Simulation summary

1. C11H16ClN5O2 [Cc]: r2SCAN+rVV10 C44 7.0 GPa, C55 11.0 GPa, C66 5.5 GPa, C15 3.3 GPa, C25 1.0 GPa, C35 -1.0 GPa
2. cubic Fe₂VSn [Fm3̄m]: r²SCAN C11 221 GPa, C12 117 GPa, C44 99.0 GPa
3. monoclinic Mn₁₁Fe(PO₄)₁₂ [Pm]: r2SCAN+U C46 2.6 GPa
4. orthorhombic La₂Mg₄RuPt [Amm2]: r²SCAN C11 73.4 GPa, C12 54.1 GPa, C13 35.4 GPa, C22 81.4 GPa, C23 34.4 GPa, C33 99.0 GPa
5. orthorhombic TiRu₃P₂ [Pmc2₁]: r²SCAN C44 119 GPa, C55 44.2 GPa, C66 113 GPa
6. monoclinic Y₄BiAsTe₂ [P2/m]: r2SCAN+rVV10 C11 117 GPa, C12 33.7 GPa, C13 50.0 GPa, C22 121 GPa, C23 50.6 GPa, C33 106 GPa
7. GdY3O6 [C2]: r²SCAN C44 72.2 GPa, C55 53.5 GPa, C66 72.3 GPa, C15 0.3 GPa, C25 0.1 GPa, C35 0.4 GPa
8. Nb2PdAu [Cmmm]: r²SCAN C11 358 GPa, C12 146 GPa, C13 96.8 GPa, C22 320 GPa, C23 149 GPa, C33 345 GPa
9. alpha-Tm₂Si₂O₇: r²SCAN C24 -6.4 GPa, C25 9.4 GPa, C26 4.3 GPa, C34 -12.5 GPa, C35 16.3 GPa, C36 2.8 GPa
10. orthorhombic MgScO(BO₃) [Pmc2₁]: r²SCAN C11 226 GPa, C12 86.7 GPa, C13 79.5 GPa, C22 294 GPa, C23 107 GPa, C33 288 GPa
11. cubic Ba₂HfZrS₆ [Fm3̄m]: r2SCAN+rVV10 C11 167 GPa, C12 39.2 GPa, C44 37.0 GPa
12. orthorhombic SrBiO₂I [Cmcm]: r²SCAN C44 21.1 GPa, C55 22.6 GPa, C66 13.9 GPa
13. orthorhombic Ca₂LaFe₃O₈ [Pmc2₁]: r2SCAN+U C44 58.9 GPa, C55 72.0 GPa, C66 74.6 GPa
14. rhombohedral BaCa₂Ag₂Sn₂ [R3̄m]: r²SCAN C11 92.7 GPa, C12 27.9 GPa, C13 16.5 GPa, C33 56.6 GPa, C44 19.6 GPa, C14 1.2 GPa
15. monoclinic GdRuO₄ [C2/c]: r²SCAN C11 302 GPa, C12 83.7 GPa, C13 128 GPa, C22 220 GPa, C23 123 GPa, C33 319 GPa
16. La6MgIn5 [Cmmm]: r²SCAN C44 39.2 GPa, C55 41.0 GPa, C66 10.9 GPa
17. tetragonal Ag₂CuGeS₄ [I4̄]: r²SCAN C11 85.7 GPa, C12 68.4 GPa, C13 60.9 GPa, C33 79.4 GPa, C44 24.2 GPa, C66 30.3 GPa
18. monoclinic Ba₂Ag₂Se₃ [C2/m]: r2SCAN+rVV10 C46 1.7 GPa
19. hexagonal GdPdP [P6₃/mmc]: r²SCAN C11 221 GPa, C12 114 GPa, C13 76.0 GPa, C33 147 GPa, C44 44.1 GPa
20. monoclinic SrGeSe₂ [C2/c]: r2SCAN+rVV10 C44 9.0 GPa, C55 17.5 GPa, C66 31.9 GPa, C15 2.5 GPa, C25 -1.6 GPa, C35 5.1 GPa
21. monoclinic Ag₂PdF₅ [C2/c]: r²SCAN C46 -4.1 GPa
22. Co2CrAl [Fm-3m]: r²SCAN C11 303 GPa, C12 172 GPa, C44 170 GPa
23. monoclinic NiMnV₄O₁₂ [C2]: r2SCAN+U and HSE06 C44 26.7 GPa, C55 32.8 GPa, C66 45.2 GPa, C15 -0.8 GPa, C25 -6.2 GPa, C35 -0.7 GPa
24. ilmenite-type LiAsO3 [R-3]: r²SCAN C11 333 GPa, C12 119 GPa, C13 15.5 GPa, C33 127 GPa, C44 19.2 GPa, C14 11.8 GPa